First-principles data

With r2SCAN+U, we obtain for FeCrTeO6 (No. 102) (at 300 K) a 50% thermal conductivity accumulation frequency at 100 nm grain size of 123 1/cm and a 90% thermal conductivity accumulation frequency at 100 nm grain size of 269 1/cm.
With DFT-r2SCAN, we obtain for Sr2Pd3O8 (R-3m) (at 300 K) a 50% thermal conductivity accumulation frequency at 100 nm grain size of 101 1/cm and a 90% thermal conductivity accumulation frequency at 100 nm grain size of 273 1/cm.
With DFT-r2SCAN, we obtain for Cu2SiSe3 (Cc) (at 300 K) a 50% thermal conductivity accumulation frequency at 100 nm grain size of 37 1/cm and a 90% thermal conductivity accumulation frequency at 100 nm grain size of 99 1/cm.
With DFT-r2SCAN, we obtain for Pr3Si2O7Cl3 (No. 4) (at 600 K) a 50% thermal conductivity accumulation frequency at 100 nm grain size of 45 1/cm and a 90% thermal conductivity accumulation frequency at 100 nm grain size of 419 1/cm.
Calculations on K2ThTeO6 (Fm-3m) (at 300 K) with DFT-r2SCAN yield a 50% thermal conductivity accumulation frequency at 100 nm grain size of 91 1/cm and a 90% thermal conductivity accumulation frequency at 100 nm grain size of 175 1/cm.
With DFT-r2SCAN, we obtain for Li3LaBi2 (P-3m1) (at 600 K) a 50% thermal conductivity accumulation frequency at 100 nm grain size of 43 1/cm and a 90% thermal conductivity accumulation frequency at 100 nm grain size of 76 1/cm.
With r2SCAN+rVV10, we obtain for Y2NBr2Cl (C2/m) (at 600 K) a 50% thermal conductivity accumulation frequency at 100 nm grain size of 56 1/cm and a 90% thermal conductivity accumulation frequency at 100 nm grain size of 194 1/cm.
With r2SCAN+rVV10, we obtain for Cs2CaThTe4 (P2/m) (at 300 K) a 50% thermal conductivity accumulation frequency at 100 nm grain size of 37 1/cm and a 90% thermal conductivity accumulation frequency at 100 nm grain size of 77 1/cm.
With r2SCAN+U, we obtain for RbVF3 (No. 221) (at 300 K) a 50% thermal conductivity accumulation frequency at 100 nm grain size of 146 1/cm and a 90% thermal conductivity accumulation frequency at 100 nm grain size of 294 1/cm.
With r2SCAN+rVV10, we obtain for Cu3(SeO3)2Br2 (No. 12) (at 300 K) a 50% thermal conductivity accumulation frequency at 100 nm grain size of 45 1/cm and a 90% thermal conductivity accumulation frequency at 100 nm grain size of 175 1/cm.
Calculations on SbOSe (No. 5) (at 600 K) with r2SCAN+rVV10 yield a 50% thermal conductivity accumulation frequency at 100 nm grain size of 44 1/cm and a 90% thermal conductivity accumulation frequency at 100 nm grain size of 231 1/cm.
Calculations on Sb2S3 (P21/c) (at 300 K) with r2SCAN+rVV10 yield a 50% thermal conductivity accumulation frequency at 100 nm grain size of 42 1/cm and a 90% thermal conductivity accumulation frequency at 100 nm grain size of 118 1/cm.
Calculations on Zn2GeSiAs4 (I-4) (at 600 K) with DFT-r2SCAN yield a 50% thermal conductivity accumulation frequency at 100 nm grain size of 63 1/cm and a 90% thermal conductivity accumulation frequency at 100 nm grain size of 144 1/cm.
With r2SCAN+U, we obtain for ZrVO4 (No. 13) (at 300 K) a 50% thermal conductivity accumulation frequency at 100 nm grain size of 126 1/cm and a 90% thermal conductivity accumulation frequency at 100 nm grain size of 352 1/cm.
Calculations on Tb3GaO6 (No. 36) (at 300 K) with DFT-r2SCAN yield a 50% thermal conductivity accumulation frequency at 100 nm grain size of 65 1/cm and a 90% thermal conductivity accumulation frequency at 100 nm grain size of 187 1/cm.
With DFT-r2SCAN, we obtain for Mg3SbN (Pm-3m) (at 600 K) a 50% thermal conductivity accumulation frequency at 100 nm grain size of 108 1/cm and a 90% thermal conductivity accumulation frequency at 100 nm grain size of 301 1/cm.
Calculations on Na2ZnPt2O6 (C2/m) (at 300 K) with DFT-r2SCAN yield a 50% thermal conductivity accumulation frequency at 100 nm grain size of 87 1/cm and a 90% thermal conductivity accumulation frequency at 100 nm grain size of 190 1/cm.
With DFT-r2SCAN, we obtain for La6Sb4O12Te3 (No. 227) (at 600 K) a 50% thermal conductivity accumulation frequency at 100 nm grain size of 33 1/cm and a 90% thermal conductivity accumulation frequency at 100 nm grain size of 119 1/cm.
With r2SCAN+rVV10, we obtain for Sc2CF2 (No. 166) (at 600 K) a 50% thermal conductivity accumulation frequency at 100 nm grain size of 137 1/cm and a 90% thermal conductivity accumulation frequency at 100 nm grain size of 295 1/cm.
With r2SCAN+rVV10, we obtain for Cs2KAs (P63/mmc) (at 300 K) a 50% thermal conductivity accumulation frequency at 100 nm grain size of 29 1/cm and a 90% thermal conductivity accumulation frequency at 100 nm grain size of 92 1/cm.
Calculations on CdBeS2 (No. 26) (at 300 K) with DFT-r2SCAN yield a 50% thermal conductivity accumulation frequency at 100 nm grain size of 68 1/cm and a 90% thermal conductivity accumulation frequency at 100 nm grain size of 240 1/cm.
Calculations on CrSeS (No. 186) (at 300 K) with r2SCAN+rVV10 yield a 50% thermal conductivity accumulation frequency at 100 nm grain size of 88 1/cm and a 90% thermal conductivity accumulation frequency at 100 nm grain size of 144 1/cm.
Calculations on gallium mononitride (No. 136) (at 300 K) with DFT-r2SCAN yield a 50% thermal conductivity accumulation frequency at 100 nm grain size of 149 1/cm and a 90% thermal conductivity accumulation frequency at 100 nm grain size of 247 1/cm.
With DFT-r2SCAN, we obtain for NdPO4 (P21/c) (at 300 K) a 50% thermal conductivity accumulation frequency at 100 nm grain size of 70 1/cm and a 90% thermal conductivity accumulation frequency at 100 nm grain size of 238 1/cm.